Calculated properties

Crystal, Symmetry, System, Functional, Remark, Result
ZnAg2SiTe4, I-4, -, r2SCAN+rVV10, -, computed smallest direct gap 1.10 eV; computed SOC-corrected band gap 0.92 eV
Mn4TiSc, F-43m, -3% biaxial (111) strain at constant perpendicular cell length, PBEsol, -, electronic density of states near the Fermi level (within about 0.2 eV) 1.253 states/eV per atom; spin polarization near E_F 20.74 %; largest single-site spin moment (m_max) 0.546 μB; E_strained − E_unstrained 34.94 meV atom⁻¹; avg. in-plane stress (+ = tension) -15.69 GPa
UFr2F8, I4/mmm, -, r2SCAN+U, -, ΔE_hull 0.0 meV atom⁻¹; D_calc 4.69 g/cm3
VMgN2, P2/c, "(10-1) surface plane, VMgN2-terminated, with VMgN2 beneath", r2SCAN, -, local moment on the vanadium atoms nearest the surface 0.15 μB
SbOCl (antimonyl chloride), P21/c, -, HSE06, -, computed smallest direct gap 4.25 eV; computed SOC-corrected band gap 4.12 eV; computed E_g^dir (with SOC) 4.12 eV
Nb3Te2, P21/m, -, r2SCAN, -, density of states at the Fermi level with spin-orbit coupling 0.55 per eV per atom
Ni3Cs8O8, C2/m, -, r2SCAN+U+rVV10, -, hole effective mass along the b axis 3.3 m_e
CaRuP, P4/nmm, -, LDA, doubtful: it includes the strain energy of another functional's geometry, E_form -0.91 eV atom⁻¹
cubic triniobium tin, -, -, optB86b-vdW, -, magnetization M 0.00 μB/atom
Ti2Mo, I4/mmm, -, r2SCAN, -, reflectivity (450 nm) 54 %; reflectivity (550 nm) 56 %; reflectivity (633 nm) 58 %; reflectivity (650 nm) 58 %
RhRb3H6, Fm-3m, -, r2SCAN, without LO-TO splitting, highest phonon wavenumber at q = 0 (without LO–TO splitting) 1934 cm-1
MgLaH5, Cmcm, -, r2SCAN, -, electron mass parallel to the c-axis 0.47 m_e; effective electron mass in the a direction 0.57 m_e; m_e*[010] 0.64 m_e
Ca6PtAg3, P21/m, -, r2SCAN, -, E_form -0.36 eV atom⁻¹
Nb2MoGe, P42/mmc, -, r2SCAN, -, D_calc 9.04 g/cm3; energy above the lowest-energy combination of other phases 69 meV atom⁻¹; crystal binding energy relative to isolated atoms 5.91 eV atom⁻¹; Fermi-level density of states 0.46 per eV per atom
FeGeO6H6, P1, -, LDA, -, shear modulus of a randomly oriented polycrystal 63.4 GPa; isotropic Young's modulus 160 GPa; polycrystalline Poisson's ratio ν 0.265
C14H10B2Cl4O4, P-1, -, HSE06+D3(BJ), -, computed band-gap energy 3.78 eV